DFT results

1. TaPtGa (space group F-43m, No. 216), Sn-for-Ga substitution (Sn<sub>Ga</sub>): HSE06 hybrid DFT (remark: further charges may be stable) (+/0) defect level above the top of the valence band 1.63 eV, (+/0) defect level below the bottom of the conduction band 0.00 eV